amorphous La38Ti33Hf29 oxide by r²SCAN+rVV10 (remark: a learned potential made the glass; this method failed its lab check; its conductivities tend to be low) => thermal conductivity at room temperature from Allen-Feldman theory 0.773 W/(m·K), thermal diffusivity coefficient at room temperature 0.330 mm²/s
monoclinic SrHfGe2O7 (space group C2, no. 5) by r2SCAN => highest linear electro-optical (Pockels) coefficient 2.87 pm/V, largest EO figure of merit n³r 17.5 pm/V, largest electro-optic n³r normalised to the permittivity along the field 1.47 pm/V
rhombohedral LaCeNi2O6 (space group R32, no. 155) by LDA (remark: doubtful: it includes the strain energy of another functional's geometry) => E_f -2.51 eV atom⁻¹
cubic BaSrZnGe (space group F-43m, no. 216) by r2SCAN (remark: metallic, and in good metals electrons carry most of the heat) => B/G 1.37, speed of longitudinal sound waves 3.61 km s⁻¹, transverse acoustic velocity 2.19 km s⁻¹, mean sound velocity vm 2.42 km s⁻¹, θ_Debye 230 K, κL,min 0.45 W/(m·K)
orthorhombic Ba3Ag2Zn3 (space group Cmcm, no. 63) by r2SCAN => minimum Zn–Zn interatomic distance 2.57 Å, dNN(Ag–Zn) 2.74 Å, dNN(Ba–Zn) 3.40 Å, dNN(Ba–Ag) 3.47 Å
orthorhombic MgGeZn2SO3 (space group Pmm2, no. 25) by PBEsol => B0 62 GPa
melt-quenched amorphous Te-Ge-Se (22 at.% Ge and 20 at.% Se, balance Te) by r²SCAN+rVV10 (remark: a learned potential made the glass) => density 5.090 g/cm³, elastic modulus (E) 17.143 GPa, mean coordination number ⟨r⟩ 2.460, average bond length 2.597 Å, E_form -0.002 eV atom⁻¹
tetragonal ScMnPt2 (space group I4/mmm, no. 139), on the lattice of TiMnPt2 by SevenNet-l3i5 (machine-learned potential) => min. optical phonon freq. at Γ (imag. as negative) 92.98 cm⁻¹
trigonal Mo2S2SeTe (space group P3m1, no. 156), -2% biaxial strain in the (0001) plane by HSE03 => theoretical bandgap energy 0.95 eV
orthorhombic AgBiSCl2 (space group Cmcm, no. 63) by r2SCAN (remark: without LO-TO splitting) => highest optical phonon frequency at Γ 310 cm⁻¹
rhombohedral CsCo2PdCl8 (space group R-3, no. 148) by r²SCAN+U+rVV10 => electron density-of-states effective mass 4.7 m_0, effective density of states for electrons at room temperature 2.6e+20 cm⁻³, energy offset of the next same-spin conduction band 2.21 eV, spin splitting between the conduction band edges 0.34 eV, effective mass of holes 2.9 m_0, density of states effective mass of holes 1.8 m_0
orthorhombic Cu5Al3 (space group Cmmm, no. 65) by r2SCAN => lightness (L*) 81, a* coordinate in CIELAB color space -2, b* coordinate in CIELAB colour space -2, CIE 1976 a,b chroma 2